Computed values

[r²SCAN] Ag3RuF8 (C222): largest local spin moment inside an integration sphere = 1.37 Bohr magnetons
[r2SCAN+U] WScO4 (Cmmm): largest local spin moment inside an integration sphere = 0.45 Bohr magnetons
[r2SCAN+U] Cs4Cu3F10 (C2/m): largest local spin moment inside an integration sphere = 0.79 Bohr magnetons
[r²SCAN] AgCo3La3 (P6_3/m): largest local spin moment inside an integration sphere = 1.38 Bohr magnetons
[r²SCAN] SnCrAgS3 (Cmcm): largest local spin moment inside an integration sphere = 2.75 Bohr magnetons, avg. spin splitting (VBM − 1 eV to VBM) = 0.037 eV, mean spin-splitting energy over the first 1 eV of the unoccupied bands = 0.037 eV, stabilization energy of the best altermagnetic state over the best competing magnetic state = -0.1 meV per magnetic atom
[r2SCAN+U] olivine-type lithium iron arsenate: largest local spin moment inside an integration sphere = 3.45 Bohr magnetons, stabilization energy of the best altermagnetic state over the best competing magnetic state = -2.6 meV per magnetic atom
[r²SCAN] Ti2ScAg2S6 (P-31m): largest local spin moment inside an integration sphere = 0.32 Bohr magnetons
[r2SCAN+rVV10] EuBi2 (I41/amd): largest local spin moment inside an integration sphere = 6.86 Bohr magnetons, stabilization energy of the best altermagnetic state over the best competing magnetic state = -2.7 meV per magnetic atom
[r2SCAN+rVV10] Bi2AgCl8 (P-1): largest local spin moment inside an integration sphere = 0.36 Bohr magnetons
[r²SCAN] PdFe2Nb8Sb4 (I-42m): largest local spin moment inside an integration sphere = 2.47 Bohr magnetons, avg. spin splitting (VBM − 1 eV to VBM) = 0.023 eV, mean spin-splitting energy over the first 1 eV of the unoccupied bands = 0.024 eV, maximal spin polarization P of the charge current = 10 %
[r2SCAN+U] libethenite-type cobalt hydroxyphosphate: largest local spin moment inside an integration sphere = 2.60 Bohr magnetons, avg. spin splitting (VBM − 1 eV to VBM) = 0.010 eV, mean spin-splitting energy over the first 1 eV of the unoccupied bands = 0.00 eV, stabilization energy of the best altermagnetic state over the best competing magnetic state = 3.7 meV per magnetic atom
[r2SCAN+rVV10] NpBi2Na3Se6 (C2/m): largest local spin moment inside an integration sphere = 3.74 Bohr magnetons
[r2SCAN+U+rVV10] KTlMn2Br6 (C2/c): largest local spin moment inside an integration sphere = 4.40 Bohr magnetons, stabilization energy of the best altermagnetic state over the best competing magnetic state = -0.5 meV per magnetic atom
[r²SCAN] Ni3Sc5Y2 (Cmc2_1): largest local spin moment inside an integration sphere = 0.18 Bohr magnetons
[r²SCAN] Np2O2Se (P-3m1): largest local spin moment inside an integration sphere = 3.30 Bohr magnetons
[r2SCAN+U] VTi2Sr3O8 (P-3m1): largest local spin moment inside an integration sphere = 2.09 Bohr magnetons